DFT results

1. Ag3Co3W2 (Amm2): DFT (PBEsol) unit cell volume 224.6 Å³, number of atoms in the cell 16, volume per atom 14.03 Å³